{"formula": "Hf2ZnIn", "sg": "P4/mmm", "xc": "DFT-r2SCAN", "volume of the unit cell [Å³]": 78.00, "number of atoms in the cell": 4, "volume per atom [Å³]": 19.50}
{"formula": "Al1 Ga1 N2", "sg": "P3m1, No. 156", "xc": "PW91", "unit cell volume (4 atoms) [Å³]": 45.55, "volume per atom [Å³]": 11.39}
{"formula": "Hf1 Ni1 P1", "sg": "P63/mmc, No. 194", "xc": "DFT-PBEsol", "volume of the unit cell (6 atoms) [Å³]": 84.70, "volume per atom [Å³]": 14.12}
{"formula": "Ca1 Pt5", "sg": "P6/mmm, No. 191", "xc": "DFT-r2SCAN", "volume of the conventional unit cell [Å³]": 109.1, "number of formula units Z": 1, "volume per atom [Å³]": 18.18}
{"formula": "CdZnS2", "sg": "P-4m2", "xc": "DFT-r2SCAN", "cell volume [Å³]": 89.24, "number of formula units Z": 1}
{"formula": "MoNbRu4Co2", "sg": "Pmm2", "xc": "DFT-PBEsol", "conventional cell volume [Å³]": 105.5, "number of atoms in the cell": 8}
{"formula": "B12 Be2 Mg5", "sg": "P6/mmm, No. 191", "xc": "DFT-PBE", "cell volume [Å³]": 179.0, "number of atoms in the cell": 19, "volume per atom [Å³]": 9.420}
{"formula": "Al7 Co1 Ti4", "sg": "Imm2, No. 44", "xc": "AM05", "cell volume [Å³]": 359.1, "number of atoms in the cell": 24}
{"formula": "Au2 Ho1", "sg": "I4/mmm, No. 139", "xc": "MACE-MPA-0 (machine-learned potential)", "volume of the unit cell [Å³]": 126.8, "number of formula units Z": 2, "volume per atom [Å³]": 21.13}
{"formula": "corundum-type V2O3", "xc": "BEEF-vdW", "unit-cell volume (hexagonal axes) [Å³]": 303.3, "number of atoms in the cell": 30}
{"formula": "In1 P1", "sg": "P42/mnm, No. 136", "xc": "DFT-HSE06", "volume of the conventional unit cell (8 atoms) [Å³]": 216.6, "volume per atom [Å³]": 27.08}
{"formula": "Be2 P4 Si1 Sn1", "sg": "I-4, No. 82", "xc": "DFT-r2SCAN", "volume of the unit cell [Å³]": 291.6, "number of atoms in the cell": 16}
{"formula": "Al2 Co3 Sc1", "sg": "P4/mmm, No. 123", "xc": "DFT-HSE06", "volume of the unit cell (6 atoms) [Å³]": 73.84}
{"formula": "B2 TiFe", "xc": "DFT-HSE06", "volume of the unit cell (Z = 1) [Å³]": 29.06}
{"formula": "Cd4 O8 Si1 Sn1", "sg": "F-43m, No. 216", "xc": "BLYP", "conventional cell volume [Å³]": 782.8, "number of atoms in the cell": 56, "volume per atom [Å³]": 13.98}
{"formula": "Al4 Sr1", "sg": "I4/mmm, No. 139", "xc": "DFT-PBEsol", "unit-cell volume [Å³]": 218.0, "number of atoms in the cell": 10, "volume per atom [Å³]": 21.80}